alpha-Sn (Fd-3m), -2% uniaxial strain along [111] | PET-OMat-S (machine-learned potential) | lowest Γ-point phonon frequency excluding acoustic modes (imaginary reported as negative): 179.3 cm⁻¹
rock-salt PbSe (Fm-3m) | DFT (PBE) | Hill shear modulus: 27.44 GPa | polycrystalline Young's modulus (Hill): 68.91 GPa | elastic constant C11: 116.4 GPa | elastic constant C12: 12.36 GPa | elastic constant C44: 17.36 GPa; vs experiment: shear modulus = 25.4 GPa, Young's modulus = 65.2 GPa (300 K, from measured sound speeds, ultrasonic pulse-echo), C11 = 123.7 GPa (rock salt, 298 K), C12 = 19.8 GPa (rock salt, 195.8 K), C44 = 15.9 GPa (rock salt, 298 K)